First-principles data

Crystal & Space group & System & Theory & Remark & Result \\
\hline
Ni$_2$Si$_2$Ti & No. 139 & - & GGA-PBEsol & - & frequency of the lowest Γ-point optical mode (negative values denote imaginary frequencies) 172.8 1/cm \\
Mg3In2O6 & R3m & - & GGA-PBEsol & - & frequency of the lowest Γ-point optical mode (negative values denote imaginary frequencies) 57.56 1/cm; one-third of the trace of the high-frequency dielectric tensor 3.944; zero-frequency electronic refractive index (directional average) 1.986 \\
AgLa$_2$Rh$_2$ & No. 10 & (001) plane strained biaxially by +2.4% & GGA-PBEsol & doubtful: it relaxed to a cell whose proportions differ from the given one's by over 8% & frequency of the lowest Γ-point optical mode (negative values denote imaginary frequencies) 44.31 1/cm \\
N$_4$WZn$_3$ & No. 121 & - & r²SCAN & - & frequency of the lowest Γ-point optical mode (negative values denote imaginary frequencies) 146.2 1/cm \\
Au$_2$GaMn & No. 225 & +2.4% uniaxial deformation along [110] & r²SCAN & - & frequency of the lowest Γ-point optical mode (negative values denote imaginary frequencies) 69.50 1/cm \\
O$_3$ReZn & No. 148 & - & SevenNet-0 (machine-learned potential) & doubtful: it relaxed to a cell whose proportions differ from the given one's by over 8% & frequency of the lowest Γ-point optical mode (negative values denote imaginary frequencies) -133.1 1/cm \\
Ag2SeI4 & I4/m & - & optB88-vdW & - & frequency of the lowest Γ-point optical mode (negative values denote imaginary frequencies) 37.21 1/cm \\
Hf2V3Pt & R-3m & -0.75% uniaxial strain along [0001] & PET-OMAD-S (machine-learned potential) & - & frequency of the lowest Γ-point optical mode (negative values denote imaginary frequencies) 108.3 1/cm \\
Mg$_2$TiZn & No. 123 & - & r²SCAN & - & frequency of the lowest Γ-point optical mode (negative values denote imaginary frequencies) 149.2 1/cm \\
CaSe$_3$Sr$_2$ & No. 164 & - & GGA-PBEsol & - & frequency of the lowest Γ-point optical mode (negative values denote imaginary frequencies) 80.28 1/cm; one-third of the trace of the high-frequency dielectric tensor 5.566; average linear thermal expansion coefficient at 300 K 14.42 ppm/K; linear thermal expansion coefficient perpendicular to the c axis at 300 K 14.50 ppm/K; linear thermal expansivity along c at 300 K 14.28 ppm/K; macroscopic Grüneisen parameter at 300 K 1.449 \\
ZrAu4 & I4/m & - & EAM (force field) & - & frequency of the lowest Γ-point optical mode (negative values denote imaginary frequencies) 65.52 1/cm \\
S$_5$SeW$_2$Zr & No. 8 & (001) plane strained biaxially by +2.25% & rVV10 & - & frequency of the lowest Γ-point optical mode (negative values denote imaginary frequencies) 53.33 1/cm \\
Al$_2$GaN$_4$Y & No. 25 & +3.6% uniaxial deformation along [010] & r2SCAN+D3(BJ)-ATM & - & frequency of the lowest Γ-point optical mode (negative values denote imaginary frequencies) 139.7 1/cm; one-third of the trace of the high-frequency dielectric tensor 5.449; zero-frequency electronic refractive index (directional average) 2.334 \\
P$_2$SiTa & No. 38 & - & HSE & - & frequency of the lowest Γ-point optical mode (negative values denote imaginary frequencies) 137.4 1/cm \\
AlTaTiW & No. 216 & - & HSE & - & frequency of the lowest Γ-point optical mode (negative values denote imaginary frequencies) 156.7 1/cm \\
Zr3C2 & R-3c & - & PET-OMAD-S (machine-learned potential) & - & frequency of the lowest Γ-point optical mode (negative values denote imaginary frequencies) 136.2 1/cm \\